Computed values

chalcopyrite SnZnAs2, +0.5% (001) biaxial strain
functional: HSE06 hybrid DFT
min. optical phonon freq. at Γ (imag. as negative): 66.75 cm-1

post-perovskite MgSiO3, +2.25% shear deformation between [010] and [100]
functional: rigid-ion Morse (force field)
min. optical phonon freq. at Γ (imag. as negative): 140.2 cm-1

ordered Na0.5Li1.5SrSe2 in Cm
functional: r2SCAN meta-GGA
min. optical phonon freq. at Γ (imag. as negative): 74.08 cm-1
mean electronic dielectric constant ε_∞: 4.254
zero-frequency electronic refractive index (directional average): 2.062

NaH2I in P21/m
functional: HSE06+D3
min. optical phonon freq. at Γ (imag. as negative): -90.19 cm-1

In4Al3As2Bi5 in R3m
functional: r2SCAN meta-GGA
min. optical phonon freq. at Γ (imag. as negative): 18.07 cm-1

PbSnSeS in Pmm2, +2% biaxial strain in the (100) plane
functional: r2SCAN meta-GGA
min. optical phonon freq. at Γ (imag. as negative): -126.7 cm-1

zircon-type VLuO4 in I41/amd
functional: DFT (PBEsol)
min. optical phonon freq. at Γ (imag. as negative): 93.15 cm-1
mean electronic dielectric constant ε_∞: 4.494
zero-frequency electronic refractive index (directional average): 2.120
optical anisotropy Δn (n_e − n_o): 0.195

Al4Pt in R-3m
functional: PET-OMat-S (machine-learned potential)
min. optical phonon freq. at Γ (imag. as negative): 68.41 cm-1

BN in P-6m2, at a pressure of 3 GPa
functional: r2SCAN+rVV10
min. optical phonon freq. at Γ (imag. as negative): 73.10 cm-1

Cd4S2SeTe in Cm
functional: r2SCAN meta-GGA
min. optical phonon freq. at Γ (imag. as negative): 30.59 cm-1

ScLiSTe in P3m1
functional: HSE06 hybrid DFT
min. optical phonon freq. at Γ (imag. as negative): 115.7 cm-1

GaTa2B in R3m, with the lattice vectors of Ta2GaC
functional: DFT (PBEsol)
min. optical phonon freq. at Γ (imag. as negative): 119.3 cm-1

PtNi3N in Pm-3m
functional: r2SCAN meta-GGA
remark: doubtful
min. optical phonon freq. at Γ (imag. as negative): 128.9 cm-1

rhombohedral BaBiO3 in R-3, +2.25% shear strain between [1-100] and [0001]
functional: PET-OMAD-S (machine-learned potential)
remark: doubtful: the cells may differ in a second way, such as a distortion that only some of them made, so their differences needn't come from the stated change
min. optical phonon freq. at Γ (imag. as negative): 69.92 cm-1

ScMgAl in Imma
functional: HSE06 hybrid DFT
min. optical phonon freq. at Γ (imag. as negative): 115.9 cm-1

LaGa2 in P6/mmm, -3.6% biaxial strain in the (11-20) plane, other dimensions held
functional: r2SCAN meta-GGA
min. optical phonon freq. at Γ (imag. as negative): 82.79 cm-1

Ag2Cu3Sr in P6/mmm
functional: SevenNet-0 (machine-learned potential)
min. optical phonon freq. at Γ (imag. as negative): 21.95 cm-1

zinc-blende GaAs, +0.75% shear deformation between [110] and [001]
functional: DFT (PBEsol)
min. optical phonon freq. at Γ (imag. as negative): 262.8 cm-1

SnScBa in P4/nmm
functional: MACE-MPA-0 (machine-learned potential)
min. optical phonon freq. at Γ (imag. as negative): 57.20 cm-1

LuSbO4 in Cmmm
functional: DFT-LDA
min. optical phonon freq. at Γ (imag. as negative): 97.38 cm-1

AlGaBeSe4 in I-4
functional: DFT (PBEsol)
min. optical phonon freq. at Γ (imag. as negative): 90.89 cm-1
mean electronic dielectric constant ε_∞: 7.127
zero-frequency electronic refractive index (directional average): 2.670
optical anisotropy Δn (n_e − n_o): 0.008

ordered Cd0.125Zn0.875S0.875Se0.125 in P3m1
functional: Stillinger-Weber (force field)
min. optical phonon freq. at Γ (imag. as negative): 28.78 cm-1

Al3Ag2Sc in P6/mmm, with the lattice vectors of ScCu2Al3
functional: r2SCAN meta-GGA
min. optical phonon freq. at Γ (imag. as negative): -74.23 cm-1

InAl3N2P2 in Cm
functional: DFT (PBEsol)
min. optical phonon freq. at Γ (imag. as negative): 49.32 cm-1

B6Sb5P in P31m
functional: DFT (PBEsol)
min. optical phonon freq. at Γ (imag. as negative): 97.61 cm-1

Rh4Pt3Ir in R-3m, at a pressure of 1.5 GPa
functional: PET-OMat-S (machine-learned potential)
min. optical phonon freq. at Γ (imag. as negative): 98.74 cm-1

Bi2Ba3O8 in R-3m
functional: MACE-MPA-0 (machine-learned potential)
min. optical phonon freq. at Γ (imag. as negative): -84.71 cm-1

Tl2Ba2O5 in Ima2, +2.4% (001) biaxial strain
functional: PET-MAD-S 1.6 (machine-learned potential)
min. optical phonon freq. at Γ (imag. as negative): -176.8 cm-1

Nb2PbC in P63/mmc
functional: DFT (PBEsol)
min. optical phonon freq. at Γ (imag. as negative): 51.18 cm-1

PtAu5 in P4/mmm
functional: r2SCAN meta-GGA
min. optical phonon freq. at Γ (imag. as negative): 35.08 cm-1

LiAg2SbTe4 in I-42m
functional: MACE-MPA-0 (machine-learned potential)
min. optical phonon freq. at Γ (imag. as negative): 30.97 cm-1

chalcopyrite CuAlSe2 in I-42d
functional: HSE06 hybrid DFT
min. optical phonon freq. at Γ (imag. as negative): 63.07 cm-1